Simulation summary

Y₂Si₅ [P1, #1]
functional: r2SCAN meta-GGA
cell volume V (77 atoms): 1521 Å³

AlInBa₂O₅ [P6₃/mmc, #194]
functional: r2SCAN meta-GGA
cell volume V (36 atoms): 587.9 Å³
volume per atom: 16.33 Å³

Ga₂CaAs₂ [R-3m, #166]
functional: HSE06 hybrid DFT
cell volume V (hexagonal axes): 346.9 Å³
number of formula units Z: 3

GaLaTeSe [Pm, #6]
functional: DFT (PBEsol)
cell volume V: 314.2 Å³
number of atoms in the cell: 12